First-principles data

According to r2SCAN, Al₅N₃P₂ (space group I4/mmm) has a unit cell volume of 236.4 Å³ and a number of atoms in the cell of 20.
According to HSE06+D3(BJ), TiZrPtS₆ (space group P3m1) has a unit cell volume (Z = 1) of 170.8 Å³.
According to PET-OMat-S (machine-learned potential), MgAuZn (space group Imma) has a unit cell volume of 213.8 Å³ and a number of formula units Z of 4.
At the r2SCAN+U level, La2Cu2O5 (space group P42/m) shows a unit cell volume (Z = 2) of 245.2 Å³.
At the PBEsol level, PbF₃ (space group Fm3̄m) shows a unit cell volume (Z = 8) of 717.3 Å³.
According to PBEsol, CrCoCuSn (space group P4/nmm) has a unit cell volume (8 atoms) of 108.8 Å³.
According to r2SCAN, MgHg2ZnTe4 (space group R3m) has a unit cell volume (hexagonal axes) of 799.4 Å³ and a number of atoms in the cell of 24.
According to revTPSS, L12 Zr₃Al has a unit cell volume (Z = 1) of 82.20 Å³.
According to HSE06, SrFe₂O₄ (space group Cmc2₁) has a unit cell volume (Z = 8) of 801.9 Å³.
At the r2SCAN level, Ru₂IrNiSi₈ (space group P2/m) shows a unit cell volume of 173.9 Å³ and a number of formula units Z of 1.
At the r2SCAN level, MgCdInAsSe₂ (space group R3m) shows a unit cell volume (hexagonal axes, Z = 3) of 472.1 Å³.
At the optB86b-vdW level, Zn2Mg2SeTe3 (space group R3m) shows a unit cell volume (hexagonal axes) of 706.2 Å³ and a number of formula units Z of 3.
According to r2SCAN, K₂ZnSnTe₄ (space group I4̄2m) has a unit cell volume of 540.7 Å³ and a number of formula units Z of 2.
At the r2SCAN level, NaCl-type scandium monoantimonide shows a unit cell volume of 203.5 Å³ and a number of formula units Z of 4.
According to HSE06, Cs₄H₄TeSSe₂ (space group Cm) (remark: doubtful: it relaxed to a cell whose proportions differ from the given one's by over 8%) has a unit cell volume of 865.4 Å³ and a number of formula units Z of 2.
At the r2SCAN+rVV10 level, C₁₇H₁₃N₃O₂S (space group P1̄) shows a unit cell volume (Z = 2) of 701.3 Å³.
At the r2SCAN level, Sr₂Re₆S₁₁ (space group R3̄c) shows a unit cell volume (hexagonal axes, Z = 6) of 2287 Å³.
According to HSE06, zinc orthogermanate (space group I4̄2m) has a unit cell volume (14 atoms) of 186.8 Å³.
At the PBEsol level, Pb₂FeH₆ (space group Fm3̄m) shows a unit cell volume (Z = 4) of 384.6 Å³ and a volume per atom of 10.68 Å³.
At the r2SCAN level, AcIr₂As (space group P6₂22) shows a unit cell volume of 249.6 Å³ and a number of formula units Z of 3.
At the PET-MAD-S 1.6 (machine-learned potential) level, HfPd₃ (space group R3̄m) shows a unit cell volume (hexagonal axes, 36 atoms) of 567.0 Å³ and a volume per atom of 15.75 Å³.
According to PET-MAD-S 1.6 (machine-learned potential), Sc2Cu2Sn (space group P4/mbm) has a unit cell volume of 179.2 Å³ and a number of atoms in the cell of 10.
At the HSE06 level, MnGaO3 (space group P63/mmc) shows a unit cell volume (Z = 2) of 104.3 Å³.
According to r2SCAN, Zr₄GeP₇ (space group Pm) has a unit cell volume of 204.6 Å³, a number of atoms in the cell of 12 and a volume per atom of 17.05 Å³.